DFT results

With optB88-vdW, we obtain for HfTiTe4 (P2/m) a lowest optical phonon at the zone centre (negative if imaginary) of 63.70 cm⁻¹. With r²SCAN, we obtain for orthorhombic Ir5W3 (Cmmm, orthorhombic) a width of hyperbolic range of 0.00 eV and a mean interband ε2 from 800 to 2500 nm of 68. Calculations on hexagonal B2Ni7Tm3 (P63/mmc, hexagonal) with r²SCAN yield a states at the Fermi level per eV per atom of its element (Tm 5d) of 0.41, a states at the Fermi level per eV per atom of its element (Ni 3d) of 0.40 and a states at the Fermi level per eV per atom of its element (B 2p) of 0.29. With r2SCAN with HSE06 band edges, we obtain for a Li-on-Sn antisite (LiSn) in orthorhombic CdLi2S4Sn (Pmn21, orthorhombic) (in the growth that favours it most) a formation energy with Fermi level at valence band top (charge -3) of 9.19 eV. Calculations on cubic Co2InMn (Fm-3m, cubic) with GGA-PBEsol yield a formation energy of 0.1 eV/atom. With r²SCAN, we obtain for rhombohedral O3Y2 (R3, rhombohedral) an energy above competing phases of 301 meV/atom. With r2SCAN+rVV10 with HSE06 band edges, we obtain for an orthorhombic YGe3(010)/orthorhombic Te2SO7(010) Schottky contact (remark: this method failed a lab check: a barrier's change between two metals on one substrate) an electron barrier of 4.10 eV and a hole barrier of 0.727 eV. With r²SCAN, we obtain for rhombohedral Sc2SeSi (R-3m, rhombohedral) an interband ε2 (0.5 eV) of 16, an interband ε2 (0.75 eV) of 16, an interband ε2 (1 eV) of 16, an interband ε2 (1.25 eV) of 18, an interband ε2 (1.5 eV) of 18 and an interband ε2 (2 eV) of 12.